Computed values

O5 Pu1 V1 (space group C2/c)
functional: r2SCAN+U
V/N: 15.9 Å³/atom

Al1 Mo1 W2 (space group P42/mmc)
functional: HISS
theoretical energy gap: 0.00 eV

TiRh4In3 (space group I4/mmm)
functional: r²SCAN
C11: 262 GPa
C12: 125 GPa
C13: 157 GPa
C33: 226 GPa
C44: 91.0 GPa
C66: 99.6 GPa

Au1 Ca1 Mg1 (space group Pnma)
functional: r²SCAN
mean force-constant self-term for Ca: 58 N/m
mean force-constant self-term for Mg: 62 N/m
mean force-constant self-term for Au: 58 N/m

P2 S3 (space group Pnma)
functional: PET-OMAD-S+D3(BJ) (machine-learned potential)
lowest ω_opt(Γ) (< 0 if imaginary): -41.35 cm⁻¹

orthorhombic ZnSiN2 (space group Pna21)
functional: r²SCAN
electric field gradient Vzz at Zn: 1.77 ×10²¹ V/m²
asymmetry parameter η of the Zn EFG tensor: 0.85
magnitude of CQ(Zn): 5.21 MHz
Zn NQR frequency ν_NQR (highest line): 1.41 MHz
electric field gradient Vzz at Si: 0.51 ×10²¹ V/m²
asymmetry parameter η of the Si EFG tensor: 0.67

Cs2 F6 K1 V1 (space group R-3m)
functional: HSE
maximum absolute local magnetic moment on V (atomic-sphere integration): 1.55 μB

La1 O3 Y1 (space group P21/m)
functional: r²SCAN
mean atoms-in-molecules (AIM) basin volume for La: 20.1 Å³
mean atoms-in-molecules (AIM) basin volume for Y: 14.8 Å³
mean atoms-in-molecules (AIM) basin volume for O: 18.0 Å³

Au1 Cu2 Sc1 (space group Pmmn)
functional: r²SCAN
volume-specific absorption cross-section σ_abs/V of a small sphere in H₂O (400–700 nm): 18 μm²/μm³
volume-specific absorption cross-section σ_abs/V of a small sphere in H₂O (700–1350 nm): 7.2 μm²/μm³

PbCl2-type BaBr2
functional: r2SCAN+rVV10
C11: 43.1 GPa
C12: 23.6 GPa
C13: 20.6 GPa
C22: 41.7 GPa
C23: 25.4 GPa
C33: 54.9 GPa

Cs1 O4 Rb1 Sb2 (space group C2)
functional: r²SCAN
effective mass of electrons: 1.20 m_0

tetragonal ZrOS (space group P4/nmm), electron carriers
functional: r2SCAN with spin–orbit coupling
thermoelectric power (TEP) at 300 K with doping of 1e+18 per cubic centimetre: -395 μV K⁻¹
thermoelectric power (TEP) at 300 K with doping of 1e+19 per cubic centimetre: -205 μV K⁻¹
thermoelectric power (TEP) at 300 K with doping of 1e+20 per cubic centimetre: -64 μV K⁻¹

Ir1 Si1 Ta1 (space group F-43m), -1.5% equibiaxial strain in (001)
functional: GGA-PBEsol
theoretical minimum direct band gap: 1.231 eV

CsKIn2F6 (space group R3)
functional: r²SCAN
a-axis lattice constant: 6.623 Å
length of lattice vector c: 15.54 Å
ρ_calc: 4.352 g cm⁻³
mean nearest-neighbour distance: 2.292 Å
shortest F–neighbor distance in the first coordination shell: 2.089 Å
maximum first-shell bond length around fluorine: 2.104 Å

stannite-type Cu2HgSnS4, Va_Cu center, growth conditions giving the lowest defect formation energy
functional: r2SCAN with HSE06 band edges
defect formation energy at mid-gap: 0.55 eV

cubic TmIn3(111) deposited on rhombohedral molybdenum disulfide (0001)
functional: r2SCAN+rVV10
d_min (film–substrate): 2.87 Å
interface dipole (ID): -0.55 eV

NdTeF (space group P4/nmm)
functional: HSE
remark: 4f levels left out
theoretical energy gap: 1.09 eV

anatase TiO2 (space group I41/amd), Ru interstitial migration, 2+ charge state
functional: r²SCAN
migration barrier in all three dimensions: 1.60 eV

Ag1 F5 Sr1 (space group C2/c)
functional: r²SCAN
theoretical energy gap: 0.42 eV

Au5 Mg3 (space group Cmmm)
functional: r²SCAN
⟨q_Bader⟩(Mg): 1.63 e
⟨q_Bader⟩(Au): -0.98 e

Ge1 Si2 Sn3 (space group Cm)
functional: r²SCAN
a-axis lattice constant: 14.15 Å
unit-cell edge length b: 4.250 Å
length of lattice vector c: 6.057 Å
ρ_calc: 4.880 g cm⁻³
mean nearest-neighbour distance: 2.528 Å
cell angle beta (conventional cell): 115.0 degrees

Os3AlSi2 (space group P4/mmm)
functional: r²SCAN
shortest Os–Si distance: 2.49 Å
shortest Os–Al distance: 2.61 Å

Al8 Pd4 Sr1 (space group I4/mmm)
functional: r2SCAN with the coupling to phonons
Sommerfeld coefficient γ (r2SCAN, SOC-corrected where applicable): 9.21 mJ/(mol K²)

Ni4Zn3Ga (space group Pmma)
functional: r²SCAN
shortest Ni–Zn distance: 2.45 Å
shortest Ni–Ga distance: 2.48 Å

Ag1 Au3 Ba2 (space group Fmmm)
functional: r²SCAN
interband ε2 at 0.5 eV: 24
interband ε2 at 0.75 eV: 20
interband ε2 at 1 eV: 9.4
interband ε2 at 1.25 eV: 10
interband ε2 at 1.5 eV: 14
interband ε2 at 2 eV: 13

Ir1 Nb1 Sn1 (space group F-43m), free holes
functional: r2SCAN with spin–orbit coupling
remark: The undoped crystal's own electrons and holes change the coefficient by 10 μV/K or more up to 10¹⁸ per cm³ at 600 K and up to 10¹⁹ at 900 K, and the second set's often at heavier doping and lower temperature too. Those values, of which some even have their sign reversed, hang on the gap, and on giving electrons and holes the same relaxation time. HSE06 gives these bands a gap of 1.24 eV
maximum PF/τ at 300 K: 36 ×10¹⁰ W/(m K² s)
maximum PF/τ at 600 K: 100 ×10¹⁰ W/(m K² s)
maximum PF/τ at 900 K: 150 ×10¹⁰ W/(m K² s)

Al1 Ga1 Pt4 Sc2 (space group P-3m1)
functional: r²SCAN
C11: 230 GPa
C12: 157 GPa
C13: 119 GPa
C33: 233 GPa
C44: 50.5 GPa
C14: 1.7 GPa

Co1 Pd3 Sc4 (space group P4/mmm)
functional: r²SCAN
resistivity × MFP, worst axis: 34.2 ×10⁻¹⁶ Ω m²

TaV2 (space group Cmcm)
functional: PET-OMAD-S (machine-learned potential)
lowest ω_opt(Γ) (< 0 if imaginary): 99.72 cm⁻¹

O2 V1 (100) (space group I4/m), 15.0 Å thick film
functional: GGA-PBEsol
average DOS within approximately ±0.2 eV of the Fermi level: 0.412 states/eV per atom
spin polarisation in the vicinity of the Fermi level: 98.05 %
highest spin magnetic moment among all atomic sites: 0.994 μB

S2 V3 (space group I4/mmm), 2D sheet, 2L
functional: r2SCAN+rVV10
cleaving energy: 0.53 J/m²

Ca1 O3 Zr1 (space group R-3c)
functional: TM
hole effective mass (harmonic mean over directions): 0.762 m_0